Calculated properties

BEEF-vdW gives Pb₃CdTe₄ (space group Cmmm) a volume of 34.8 Å³ per atom.